Simulation summary

Q: What does PBEsol give for In1 Mg1 Zr2 (P4/mmm, #123)?
A: The ΔEf is -0.15 eV atom⁻¹.

Task: estimate the vdW-DF-cx result for orthorhombic CsPbBr3 (Pnma) (remark: doubtful: it includes the strain energy of another functional's geometry).
Answer: ΔEf -1.67 eV atom⁻¹

Q: What does r2SCAN+U give for Cr1 Li2 Ni1 O8 P2 (P2_1/m, #11)?
A: The ΔEf is -2.33 eV atom⁻¹.

Task: estimate the r2SCAN+rVV10 result for Al6 Co2 Cu1 Rh2 Ru1 (Pmm2, #25).
Answer: ΔEf -0.73 eV atom⁻¹

Task: estimate the r²SCAN result for Rh3 Ti2 W1 (P4/mmm, #123).
Answer: ΔEf -0.54 eV atom⁻¹

Q: What does B3LYP give for antifluorite Na2Se?
A: The ΔEf is -1.31 eV atom⁻¹.
In the lab, it shows a formation enthalpy of -343 kJ/mol (cubic, 298 K).

Q: What does r²SCAN give for Co1 F9 Pd2 (P321, #150)?
A: The ΔEf is -1.65 eV atom⁻¹.

Task: estimate the r²SCAN result for Cu3 O2 (R-3m, #166).
Answer: ΔEf -0.49 eV atom⁻¹

Q: What does rVV10 give for C6H8B2O4 (P-1, #2)?
A: The ΔEf is -0.78 eV atom⁻¹.

Q: What does PBEsol give for Cd1 Pb1 Rb2 (Cmcm, #63)?
A: The ΔEf is -0.15 eV atom⁻¹.

Q: What does r²SCAN give for Al2 C2 Hf3 Nb1 (P3m1, #156)?
A: The ΔEf is -0.72 eV atom⁻¹.

Task: estimate the r²SCAN result for Hf3 N2 Ta1 (Cmcm, #63).
Answer: ΔEf -1.24 eV atom⁻¹

Q: What does SevenNet-0 (machine-learned potential) give for As1 N3 O2 Si4 (P1, #1)?
A: The ΔEf is -1.15 eV atom⁻¹.

Q: What does r2SCAN+U give for Ag1 Co2 Na1 O4 (P-3m1, #164)?
A: The ΔEf is -1.23 eV atom⁻¹.

Task: estimate the r²SCAN result for Pd7PtAu4 (P-1).
Answer: ΔEf -0.04 eV atom⁻¹

Task: estimate the HSE06 result for RbAuSeTe2 (C2/c).
Answer: ΔEf -0.48 eV atom⁻¹